* Ni2PtCoSi4 (space group I4mm): PET-OMat-S (machine-learned potential) heat of formation -0.34 eV atom⁻¹
* Hg2Cd2STe3 (space group P3m1): PET-MAD-S 1.6 (machine-learned potential) heat of formation -0.38 eV atom⁻¹
* AlGa (space group P-1): DFT (r2SCAN) heat of formation 0.09 eV atom⁻¹
* YSc3As4 (space group Cmmm): DFT (r2SCAN) heat of formation -1.63 eV atom⁻¹
* cyclodecasulfur (S) (space group C2/c): r2SCAN+rVV10 heat of formation 0.03 eV atom⁻¹; vs observed: S (monoclinic, P21/c): formation enthalpy 0.3 kJ/mol (298 K)
* Ni2ScSi2 (space group I4/mmm): DFT (r2SCAN) heat of formation -0.81 eV atom⁻¹
* BAl3PSb3 (space group R3m): MS2 (remark: doubtful: it includes the strain energy of another functional's geometry) heat of formation 0.17 eV atom⁻¹
* Sc4Ni2CuAg (space group R-3m): DFT (r2SCAN) heat of formation -0.34 eV atom⁻¹